First-principles data

DFT (r2SCAN) predicts that the gadolinium palladium arsenide GdPdAs [No. 160] (remark: the magnetic order is undecided) has a net magnetic moment of 2.34 μB per formula unit.
r2SCAN+rVV10 predicts that Hg₂GeO₄ [No. 70] has a net magnetic moment of 0.00 μB/formula unit.